Computed values

Calculations on the 119Sn Mössbauer spectrum of ZnSnF4 (zinc tin fluoride) in P1, no. 1 with DFT-r2SCAN yield an average Mössbauer isomer shift (IS) referenced to CaSnO3 or SnO2 of 3.55 mm/s.